First-principles data

DFT (r2SCAN) gives NdPO4 (P21/c) an elastic tensor component C$_{44}$ of 57.4 GPa, an elastic tensor component C$_{55}$ of 52.5 GPa, an elastic tensor component C$_{66}$ of 54.7 GPa, an elastic tensor component C$_{15}$ of -0.4 GPa, an elastic tensor component C$_{25}$ of -19.2 GPa and an elastic tensor component C$_{35}$ of -15.8 GPa.
DFT (r2SCAN) predicts that H2 In1 Rb1 (Pnma) has a computed E$_g$^dir of 1.73 eV.
DFT (r2SCAN) gives the (110) face of La1 Ni4 Sn1 (Cmmm) (terminated by half a layer of Ni over LaNi) a work function φ of 3.59 eV.
r²SCAN+rVV10 gives Tl3Tb2HoS6 (C2/m) a S 3p-band center vs. VBM (occupied states) of -2.62 eV.